Within DFT (r2SCAN), MgZn3Po4 (P-43m, cubic) is found to have a unit cell volume (8 atoms) of 263.6 Å³ and a volume per atom of 32.95 Å³. Within DFT-PBEsol, VCuZn2 (P4/mmm) (remark: not the ground state) is found to have a unit cell volume (4 atoms) of 52.08 Å³. Zr3SnO8 (I-42m, tetragonal) was studied in r2SCAN+rVV10, where its unit cell volume equals 271.2 Å³ and its number of atoms in the cell equals 24. Mg2SbAs3 (Cmc21) was studied in MACE-MPA-0 (machine-learned potential), where its unit cell volume equals 685.7 Å³, its number of atoms in the cell equals 24 and its volume per atom equals 28.57 Å³. V6O11 (P-1, triclinic) was studied in r2SCAN+U, where its unit cell volume equals 344.1 Å³ and its number of atoms in the cell equals 34. Within DFT (r2SCAN), Na2CaPbCl6 (R3, rhombohedral) is found to have a unit cell volume (hexagonal axes) of 823.5 Å³ and a number of atoms in the cell of 30. Within OFR2, PdAu3 (Pmm2, orthorhombic) is found to have a unit cell volume of 66.10 Å³ and a number of atoms in the cell of 4. Ti2HfNbRu4 (P4/mmm, tetragonal) was studied in DFT (r2SCAN), where its unit cell volume (Z = 1) equals 123.0 Å³.